Calculated properties

* (110)-oriented Hf2MnIn surface (P4/mmm, #123), 4.4 Å film: PBEsol+DMFT electronic specific heat coefficient 11.972 mJ/(mol K²)
* InNbBr5 (Imma, #74): PBEsol+DMFT electronic specific heat coefficient 26.782 mJ/(mol K²)